DFT results

VSbO5 [Cc, No. 9] (element: H) was studied in r2SCAN+U, where its mean binding energy of H in the voids equals 1.30 eV per atom, its swelling on filling with H equals 3.1 %, its H atoms taken up per formula unit equals 1, its energy above rivals once filled with H equals 11 meV per atom and its mean binding energy of the H that fills it equals 1.30 eV.

Within DFT (r2SCAN), CaRh2 [Fd-3m] (element: H) is found to have a mean binding energy of H in the voids of 0.38 eV per atom, a swelling on filling with H of 29.2 %, a H atoms taken up per formula unit of 4, an energy above rivals once filled with H of 68 meV per atom and a volume that each H atom adds of 3.8 Å³.